formula	symmetry	method	remark	magnetic moment per formula unit [μB]
Sr2PdAu	Fm-3m	r2SCAN	-	0.00
TlFeB2O6	R-3	mTASK	not the ground state	5.0
La3Si2	P4/mbm	revPBE	-	0.00
SeO2 (selenium dioxide)	Cmce	r2SCAN	-	0.00
Pt2Fe5Pd	I4/mmm	HSE06	doubtful: it relaxed to a cell whose proportions differ from the given one's by over 8%; another spin order may be lower	17.49
Y5Ti3N8	R-3m	r2SCAN	-	0.00
KCu2PaSe4	C2/m	r2SCAN	-	0.00
Ti3InO	Cmcm	r2SCAN	-	0.00
K2BaAs6	Pa-3	HSE06	-	0.00
NaYO2 (sodium yttrium oxide)	R-3m	r2SCAN	-	0.00
CaPrCrO4	Cmc21	r2SCAN+U	4f moments left out	0.00
Ti4CoIr	Pmn21	r2SCAN	-	0.00
UPd5Al2	I4/mmm	PBEsol	-	2.16
SrFe2ZrO6	P4/mmm	TPSS	another spin order may be lower	2.51
Ti2Ga	P63/mmc	PBE	-	0.00
FePt2Ni	P2/m	AM05	another spin order may be lower	4.32